When AmCr2LaO6 (Pmc21) is calculated with hybrid DFT (HSE06), the magnitude of the largest Am magnetic moment within atomic spheres is 5.46 μB and the magnitude of the largest Cr magnetic moment within atomic spheres is 2.40 μB.

When ordered CsSbS0.5TeSe0.5 (P1) (in the unit cell of Rb2Sb2STe2Se) is calculated with DFT (PBEsol), the lowest ω_opt(Γ) (< 0 if imaginary) is 17.26 cm⁻¹.

When GaCs2P (Fmmm) is calculated with DFT (r2SCAN), the total magnetic moment per atom is 0.0 μB/atom.

We ran DFT (r2SCAN) on Ag3Co3SeS5 (Cm) and found that its atomic volume is 18 Å³/atom.

We ran r2SCAN+rVV10 on the (010) surface of BaFe2Se3 (Pmc21) (ending in Se over Se and 2 Fe, from the bulk band edges) and found that its surface ionization potential is 5.9 eV.

When ordered In0.2Ga0.2Al0.6P (R3m) is calculated with PET-MAD-S 1.6 (machine-learned potential), the lowest ω_opt(Γ) (< 0 if imaginary) is 51.20 cm⁻¹, the κ_l,avg (300 K) is 34.98 W/m·K, the κ_lat ⊥ c at 300 K is 44.60 W/m·K, the phonon thermal conductivity along the c-axis at 300 K is 15.74 W/m·K and the direction-averaged lattice contribution to the thermal conductivity at 300 K with every element isotopically pure is 35.41 W/m·K.

We ran vdW-DF-cx, under hydrostatic pressure on ilmenite (iron(II) titanate) and found that its compression modulus is 199 GPa. As measured, it has a bulk modulus of 170 GPa (ilmenite, 298 K).

We ran DFT (r2SCAN) on W2LaB6 (Immm) and found that its real part of the dielectric constant at a wavelength of 633 nm is -1.0 and its dielectric loss factor ε″ at 633 nm wavelength is 17.

We ran r2SCAN+U on CaFe2O4-type Co2CaO4 and found that its wavenumber of the most intense infrared band is 606 cm⁻¹, its integrated molar absorption coefficient of the strongest IR band is 980 km/mol, its total IR intensity is 3549 km/mol and its frequency of the highest polar LO mode is 704 cm⁻¹.

When C12H20Cl2N2O2Pd (P21) is calculated with r2SCAN+rVV10, the energy above hull (E_hull) is 197 meV per atom, the cohesive energy (E_coh) is 4.39 eV per atom and the crystal density is 1.78 g/cm³.

When BaSnF6 (barium hexafluorostannate) (Fm-3m) is calculated with r2SCAN shifted to the HSE06 gap, the direct optical absorption onset E_onset at 10 μm⁻¹ is 8.95 eV, the direct optical absorption coefficient α at λ = 589 nm is 0.00 per μm and the photovoltaic efficiency limit of a 0.5 μm film from direct optical transitions is 0.0 %.

We ran MS-B86bl on a neutral aluminum-on-iridium antisite in Al2CuIr (Cmme) (calculated in a cell of 32 atoms) and found that its electronic density of states near the Fermi level (within about 0.4 eV) is 0.237 states/eV per atom.

We ran r2SCAN+rVV10 on RhMgSrBa (R3m) and found that its m(Ba) is 0.04 μB, its m(Sr) is 0.03 μB and its m(Rh) is 0.05 μB.

We ran hybrid DFT (HSE06) on oxygen replacing fluorine in α-gallium fluoride and found that its (+1/0) charge transition level above the VBM is 2.00 eV, its (+1/0) charge transition level below the CBM is 5.74 eV, its (0/−1) charge transition level above the VBM is 4.74 eV and its (0/−1) charge transition level below the CBM is 3.01 eV.

We ran hybrid DFT (HSE06) on ordered Ta0.5Nb0.5Si2 (Cm) and found that its calculated band gap is 0.0 eV.

We ran DFT (r2SCAN) on padmaite (PdBiSe) and found that its abs. cross section per particle volume (small sphere in water, 400–700 nm) is 13 μm²/μm³ and its abs. cross section per particle volume (small sphere in water, 700–1350 nm) is 5.3 μm²/μm³.